First-principles data

At the DFT (PBEsol) level, Ti5TaSiC3 (P3m1) shows an E_f of -0.57 eV per atom.
According to B3LYP, SrGa2O4 (P21/c) has an E_f of -2.45 eV per atom.
According to r2SCAN meta-GGA, a chemically disordered alloy of Ge0.973C0.027 (Fd-3m) has an E_f of 0.07 eV per atom.
According to r2SCAN+rVV10, Cr2SiOSe4 (Pmma) has an E_f of -0.89 eV per atom.